Simulation summary

We ran r²SCAN on Cu2As3P (Pc) and found that its unit cell volume is 223.4 Å³ and its number of formula units Z is 2.
We ran EAM (force field) on orthorhombic MgNiPd3Pt4 (Fmm2, No. 42) and found that its conventional cell volume (Z = 4) is 534.0 Å³.
We ran HSE on trigonal Au4Bi3Ga3 (P3m1, No. 156) and found that its unit-cell volume is 235.0 Å³ and its number of atoms in the cell is 10.
When zircon-type neodymium vanadate is calculated with LDA, the unit-cell volume (24 atoms) is 334.6 Å³ and the volume per atom is 13.94 Å³.